Simulation summary

1. Cu2Ag8In (C2/m, No. 12): r2SCAN meta-GGA E_form 0.05 eV atom⁻¹
2. Pd2CuAl (Fm-3m, No. 225): r2SCAN meta-GGA reflectance at a wavelength of 450 nm 46 %, reflectance at a wavelength of 550 nm 57 %, reflectance at a wavelength of 633 nm 61 %, reflectance at a wavelength of 650 nm 62 %